Calculated properties

tetragonal Ga4InCu3Y2 (space group P-4m2, tetragonal) was studied in r2SCAN, where its bare intraband plasma frequency ħω_p equals 5.26 eV, its unscreened plasma energy (minimum over polarisation directions) equals 4.46 eV, its energy of the lowest plasmon mode equals 13.75 eV, its absorptance averaged over the solar spectrum in the opaque limit equals 40 %, its light transmittance τ_v of a 10 nm layer equals 27 % and its bandwidth of hyperbolic dispersion equals 0.00 eV. Within r2SCAN, trigonal InPt2Se3 (space group P-3m1, trigonal) is found to have a bare intraband plasma frequency ħω_p of 2.45 eV, an unscreened plasma energy (minimum over polarisation directions) of 2.33 eV, an energy of the lowest plasmon mode of 18.94 eV, an absorptance averaged over the solar spectrum in the opaque limit of 49 %, a light transmittance τ_v of a 10 nm layer of 29 % and a bandwidth of hyperbolic dispersion of 0.00 eV. Within r2SCAN, tetragonal Pt5NbTi4 (space group P4/mmm, tetragonal) is found to have a bare intraband plasma frequency ħω_p of 5.29 eV, an unscreened plasma energy (minimum over polarisation directions) of 4.99 eV, an energy of the lowest plasmon mode of 12.54 eV, a plasmonic FOM (−Re ε/Im ε) at 633 nm of 0.29, an absorptance averaged over the solar spectrum in the opaque limit of 38 % and a light transmittance τ_v of a 10 nm layer of 21 %. cubic Al12Mg16Sc (space group I-43m, cubic) was studied in r2SCAN, where its bare intraband plasma frequency ħω_p equals 3.98 eV, its energy of the lowest plasmon mode equals 13.14 eV, its plasmonic FOM (−Re ε/Im ε) at 633 nm equals 1.2, its absorptance averaged over the solar spectrum in the opaque limit equals 20 %, its light transmittance τ_v of a 10 nm layer equals 12 % and its average interband ε₂ between 800 and 2500 nm equals 78. Within r2SCAN, orthorhombic silver selenide (space group Cmcm, orthorhombic) is found to have a bare intraband plasma frequency ħω_p of 1.69 eV, an unscreened plasma energy (minimum over polarisation directions) of 0.98 eV, an energy of the lowest plasmon mode of 12.03 eV, an onset of interband transitions of 0.40 eV, an absorptance averaged over the solar spectrum in the opaque limit of 63 % and a light transmittance τ_v of a 10 nm layer of 37 %. Within r2SCAN, hexagonal AlY4N3 (space group P63/mmc, hexagonal) is found to have a bare intraband plasma frequency ħω_p of 3.44 eV, an unscreened plasma energy (minimum over polarisation directions) of 0.98 eV, an energy of the lowest plasmon mode of 12.98 eV, an absorptance averaged over the solar spectrum in the opaque limit of 56 %, a light transmittance τ_v of a 10 nm layer of 56 % and a bandwidth of hyperbolic dispersion of 0.42 eV. monoclinic ZnIrB (space group P21/m, monoclinic) was studied in r2SCAN, where its bare intraband plasma frequency ħω_p equals 3.87 eV, its unscreened plasma energy (minimum over polarisation directions) equals 2.82 eV, its energy of the lowest plasmon mode equals 21.47 eV, its absorptance averaged over the solar spectrum in the opaque limit equals 53 %, its light transmittance τ_v of a 10 nm layer equals 23 % and its bandwidth of hyperbolic dispersion equals 0.01 eV. orthorhombic AlNi5As2 (space group Immm, orthorhombic) was studied in r2SCAN, where its bare intraband plasma frequency ħω_p equals 4.25 eV, its unscreened plasma energy (minimum over polarisation directions) equals 3.21 eV, its energy of the lowest plasmon mode equals 19.47 eV, its plasmonic FOM (−Re ε/Im ε) at 633 nm equals 0.49, its absorptance averaged over the solar spectrum in the opaque limit equals 39 % and its light transmittance τ_v of a 10 nm layer equals 33 %. Within r2SCAN, rhombohedral Sn6Ga7 (space group R-3m, rhombohedral) is found to have a bare intraband plasma frequency ħω_p of 7.53 eV, an unscreened plasma energy (minimum over polarisation directions) of 5.89 eV, an energy of the lowest plasmon mode of 13.40 eV, a plasmonic FOM (−Re ε/Im ε) at 633 nm of 1.6, an absorptance averaged over the solar spectrum in the opaque limit of 12 % and a light transmittance τ_v of a 10 nm layer of 9 %. tetragonal Mo5NbTa2 (space group I4/mmm, tetragonal) was studied in r2SCAN, where its bare intraband plasma frequency ħω_p equals 7.55 eV, its unscreened plasma energy (minimum over polarisation directions) equals 7.34 eV, its energy of the lowest plasmon mode equals 11.36 eV, its plasmonic FOM (−Re ε/Im ε) at 633 nm equals 0.16, its absorptance averaged over the solar spectrum in the opaque limit equals 34 % and its light transmittance τ_v of a 10 nm layer equals 20 %. Within r2SCAN, tetragonal Pt4RhRu4 (space group I4/mmm, tetragonal) is found to have a bare intraband plasma frequency ħω_p of 5.19 eV, an unscreened plasma energy (minimum over polarisation directions) of 5.02 eV, a plasmonic FOM (−Re ε/Im ε) at 633 nm of 0.90, an absorptance averaged over the solar spectrum in the opaque limit of 20 %, a light transmittance τ_v of a 10 nm layer of 9 % and a bandwidth of hyperbolic dispersion of 0.00 eV. LaRh3Bi2 (space group P21/m) was studied in r2SCAN, where its bare intraband plasma frequency ħω_p equals 3.63 eV, its unscreened plasma energy (minimum over polarisation directions) equals 2.37 eV, its energy of the lowest plasmon mode equals 11.60 eV, its plasmonic FOM (−Re ε/Im ε) at 633 nm equals 0.05, its absorptance averaged over the solar spectrum in the opaque limit equals 46 % and its light transmittance τ_v of a 10 nm layer equals 34 %. tetragonal In12AgLa3 (space group P4/mmm, tetragonal) was studied in r2SCAN, where its bare intraband plasma frequency ħω_p equals 4.41 eV, its unscreened plasma energy (minimum over polarisation directions) equals 3.44 eV, its energy of the lowest plasmon mode equals 11.66 eV, its plasmonic FOM (−Re ε/Im ε) at 633 nm equals 0.90, its absorptance averaged over the solar spectrum in the opaque limit equals 26 % and its light transmittance τ_v of a 10 nm layer equals 19 %. AuInSn (space group P42/mmc) was studied in r2SCAN, where its bare intraband plasma frequency ħω_p equals 6.60 eV, its unscreened plasma energy (minimum over polarisation directions) equals 6.21 eV, its energy of the lowest plasmon mode equals 12.57 eV, its plasmonic FOM (−Re ε/Im ε) at 633 nm equals 0.74, its absorptance averaged over the solar spectrum in the opaque limit equals 25 % and its light transmittance τ_v of a 10 nm layer equals 17 %. rhombohedral Pd4MgSrSb2 (space group R-3m, rhombohedral) was studied in r2SCAN, where its bare intraband plasma frequency ħω_p equals 4.51 eV, its unscreened plasma energy (minimum over polarisation directions) equals 1.73 eV, its energy of the lowest plasmon mode equals 12.04 eV, its absorptance averaged over the solar spectrum in the opaque limit equals 43 %, its light transmittance τ_v of a 10 nm layer equals 32 % and its bandwidth of hyperbolic dispersion equals 0.43 eV. Within r2SCAN, hexagonal Sn6Ag3Ba2 (space group P-62m, hexagonal) is found to have a bare intraband plasma frequency ħω_p of 2.98 eV, an unscreened plasma energy (minimum over polarisation directions) of 2.64 eV, an energy of the lowest plasmon mode of 11.35 eV, a plasmonic FOM (−Re ε/Im ε) at 633 nm of 0.23, an absorptance averaged over the solar spectrum in the opaque limit of 39 % and a light transmittance τ_v of a 10 nm layer of 21 %. Within r2SCAN, orthorhombic PtTmGe2 (space group Immm, orthorhombic) is found to have a bare intraband plasma frequency ħω_p of 3.47 eV, an unscreened plasma energy (minimum over polarisation directions) of 2.41 eV, an energy of the lowest plasmon mode of 16.95 eV, an absorptance averaged over the solar spectrum in the opaque limit of 49 %, a light transmittance τ_v of a 10 nm layer of 24 % and a bandwidth of hyperbolic dispersion of 0.00 eV. Within r2SCAN, Ba5SrIn3 (space group P63/mcm) is found to have a bare intraband plasma frequency ħω_p of 2.30 eV, an unscreened plasma energy (minimum over polarisation directions) of 2.04 eV, an energy of the lowest plasmon mode of 8.42 eV, a plasmonic FOM (−Re ε/Im ε) at 633 nm of 0.27, an absorptance averaged over the solar spectrum in the opaque limit of 50 % and a light transmittance τ_v of a 10 nm layer of 42 %. Within r2SCAN, ScAuAl2 (space group Cmcm) is found to have a bare intraband plasma frequency ħω_p of 3.62 eV, an unscreened plasma energy (minimum over polarisation directions) of 3.39 eV, an energy of the lowest plasmon mode of 14.43 eV, an absorptance averaged over the solar spectrum in the opaque limit of 44 %, a light transmittance τ_v of a 10 nm layer of 19 % and a bandwidth of hyperbolic dispersion of 0.00 eV. tetragonal Ga6NiSr (space group P4/mmm, tetragonal) was studied in r2SCAN, where its bare intraband plasma frequency ħω_p equals 5.54 eV, its unscreened plasma energy (minimum over polarisation directions) equals 3.98 eV, its energy of the lowest plasmon mode equals 13.93 eV, its plasmonic FOM (−Re ε/Im ε) at 633 nm equals 0.06, its absorptance averaged over the solar spectrum in the opaque limit equals 37 % and its light transmittance τ_v of a 10 nm layer equals 23 %. Within r2SCAN, tetragonal Al3MgBa2Ge4 (space group P-4m2, tetragonal) is found to have a bare intraband plasma frequency ħω_p of 4.84 eV, an unscreened plasma energy (minimum over polarisation directions) of 1.01 eV, an energy of the lowest plasmon mode of 12.57 eV, an absorptance averaged over the solar spectrum in the opaque limit of 45 %, a light transmittance τ_v of a 10 nm layer of 22 % and a bandwidth of hyperbolic dispersion of 0.63 eV. orthorhombic CoSc4Ge8 (space group Pmm2, orthorhombic) was studied in r2SCAN, where its bare intraband plasma frequency ħω_p equals 3.78 eV, its unscreened plasma energy (minimum over polarisation directions) equals 2.22 eV, its energy of the lowest plasmon mode equals 16.68 eV, its absorptance averaged over the solar spectrum in the opaque limit equals 41 %, its light transmittance τ_v of a 10 nm layer equals 23 % and its bandwidth of hyperbolic dispersion equals 0.00 eV. Within r2SCAN, BaCaNi3Ge2 (space group Pmma) is found to have a bare intraband plasma frequency ħω_p of 2.57 eV, an unscreened plasma energy (minimum over polarisation directions) of 1.04 eV, an energy of the lowest plasmon mode of 12.11 eV, a plasmonic FOM (−Re ε/Im ε) at 633 nm of 0.16, an absorptance averaged over the solar spectrum in the opaque limit of 45 % and a light transmittance τ_v of a 10 nm layer of 34 %. Within r2SCAN, orthorhombic Zn3Mg2Ba (space group Cmcm, orthorhombic) is found to have a bare intraband plasma frequency ħω_p of 3.55 eV, an unscreened plasma energy (minimum over polarisation directions) of 3.42 eV, an energy of the lowest plasmon mode of 10.45 eV, a plasmonic FOM (−Re ε/Im ε) at 633 nm of 0.47, an absorptance averaged over the solar spectrum in the opaque limit of 32 % and a light transmittance τ_v of a 10 nm layer of 21 %.